Compound & Symmetry & expt. & Functional & Result \\
\hline
copper vanadium selenide & Pmn2$_{1}$ & - & r2SCAN meta-GGA & density 5.43 g/cm³; energy above competing phases 85 meV/atom; cohesive energy 3.80 eV/atom \\
SrCuO2 & Cmcm & density 5.32 g/cm³ (single crystal, X-ray density) & r²SCAN+rVV10 & density 5.41 g/cm³; energy above competing phases -4 meV/atom; cohesive energy 4.93 eV/atom \\
Sr2IrN2 & I4/mmm & - & r2SCAN meta-GGA & density 6.88 g/cm³; cohesive energy 4.77 eV/atom; states at Fermi level 0.473 per eV per atom \\
ScFeP & Pnma & - & r2SCAN meta-GGA & density 5.05 g/cm³; energy above competing phases 62 meV/atom; cohesive energy 5.09 eV/atom; states at Fermi level 0.19 per eV per atom \\
NaTlTe$_{2}$ & I4/m & - & r²SCAN+rVV10 & density 6.46 g/cm³; cohesive energy 2.65 eV/atom; states at Fermi level 0.197 per eV per atom \\
Ta$_{3}$C$_{2}$ & Fddd & - & DFT (PBE) & density 14.50 g/cm³; energy above competing phases 38 meV/atom; cohesive energy 8.61 eV/atom; states at Fermi level 0.49 per eV per atom \\
Mg$_{2}$IrSn$_{2}$ & I4$_{1}$/amd & - & r2SCAN meta-GGA & density 7.61 g/cm³; energy above competing phases -19 meV/atom; cohesive energy 3.79 eV/atom; states at Fermi level 0.34 per eV per atom \\
manganese sesquioxide & R3 & Mn2O3 (phase not stated): density 4.9 g/cm³ & r²SCAN+U & density 5.22 g/cm³; energy above competing phases 57 meV/atom; states at Fermi level 0.12 per eV per atom \\